First-principles data

We ran r2SCAN meta-GGA on LiPrTiO4 [P4/nmm] and found that its m_h* (ab plane) is 1.8 m0.